r2SCAN gives Zn4Ga5Al2 in Immm an E_form of 0.12 eV/atom.